Calculations on trigonal Bi<sub>2</sub>Na<sub>3</sub>PS<sub>6</sub> (space group P-3m1) with PBE yield a cell volume V of 271.7 Å³ and a number of formula units Z of 1. Calculations on ZnCdSi2As4 (space group I-4) with SevenNet-l3i5 (machine-learned potential) yield a cell volume V of 377.0 Å³ and a number of atoms in the cell of 16. With rev-vdW-DF2, we obtain for Sn2CGe (space group P-4m2) (remark: doubtful) a cell volume V of 89.70 Å³ and a number of atoms in the cell of 4. With r2SCAN, we obtain for orthorhombic Au<sub>2</sub>SiTi (space group Cmcm) a cell volume V of 260.8 Å³ and a number of formula units Z of 4. With rev-vdW-DF2, we obtain for tetragonal silver gallium oxide (space group P4/mmm) a cell volume V (Z = 1) of 51.61 Å³. With r2SCAN+rVV10, we obtain for monoclinic Cu<sub>3</sub>K<sub>3</sub>Nb<sub>2</sub>Se<sub>8</sub> (space group C2/c) a cell volume V of 1716 Å³, a number of atoms in the cell of 64 and a volume per atom of 26.81 Å³. With r2SCAN+U, we obtain for orthorhombic silver(III) oxide (space group Fdd2) a cell volume V of 500.4 Å³ and a number of atoms in the cell of 40. Calculations on Rb2PmPuO6 (space group Fm-3m) with r2SCAN yield a cell volume V (40 atoms) of 660.0 Å³. With optB86b-vdW, we obtain for trigonal Ho<sub>2</sub>O<sub>2</sub>Se (space group P-3m1) a cell volume V of 84.50 Å³ and a number of formula units Z of 1. With r2SCAN+D3(BJ), we obtain for BiAs2Te3 (space group P-3m1) a cell volume V (Z = 2) of 346.9 Å³. With r2SCAN, we obtain for Ba4Pd5Si3 (space group R3) a cell volume V (hexagonal axes, 36 atoms) of 926.3 Å³ and a volume per atom of 25.73 Å³. Calculations on LiCuO (space group Cmme) with PBE yield a cell volume V of 152.9 Å³ and a number of formula units Z of 4. With PET-OMat-S (machine-learned potential), we obtain for NaTlS (space group P3m1) a cell volume V of 87.06 Å³ and a number of atoms in the cell of 3. Calculations on hexagonal CaGe<sub>2</sub>Rh<sub>3</sub> (space group P6/mmm) with PBEsol yield a cell volume V of 100.7 Å³ and a number of atoms in the cell of 6. Calculations on orthorhombic Ge<sub>6</sub>TiZr<sub>2</sub> (space group C222) with HSE06 yield a cell volume V of 309.8 Å³ and a number of formula units Z of 2. With r2SCAN, we obtain for tetragonal CaMg<sub>2</sub>NZn (space group P4/mmm) a cell volume V of 89.49 Å³ and a number of formula units Z of 1. Calculations on hexagonal C<sub>12</sub>CdNa (space group P6/mmm) with PBEsol yield a cell volume V (14 atoms) of 180.6 Å³ and a volume per atom of 12.90 Å³. With r2SCAN, we obtain for hexagonal KMoN<sub>12</sub>Si<sub>6</sub>Ta<sub>2</sub> (space group P-62m) a cell volume V (22 atoms) of 268.0 Å³. With PBEsol, we obtain for NbRuN2 (space group P-6) a cell volume V of 129.2 Å³ and a number of formula units Z of 3. With PW91, we obtain for tetragonal O<sub>5</sub>TaV (space group I4mm) a cell volume V (14 atoms) of 241.7 Å³. Calculations on hexagonal CeInRh (space group P-62m) with PET-OMat-S (machine-learned potential) yield a cell volume V (9 atoms) of 199.1 Å³. With r2SCAN, we obtain for cubic MnOTi<sub>3</sub> (space group Pm-3m) a cell volume V (Z = 1) of 68.80 Å³ and a volume per atom of 13.76 Å³. With PET-OMAD-S (machine-learned potential), we obtain for rhombohedral Ga<sub>5</sub>In<sub>2</sub>P<sub>6</sub>Sb (space group R3m) a cell volume V (hexagonal axes) of 953.5 Å³ and a number of formula units Z of 3. Calculations on monoclinic CuPdZn<sub>4</sub> (space group C2/m) with LDA yield a cell volume V of 150.9 Å³ and a number of atoms in the cell of 12.